Simulation summary

strained cells' levels (r2SCAN, without spin-orbit coupling) gives Au2SbAsTe2 (P21) an electron DP constant of 2.3 eV.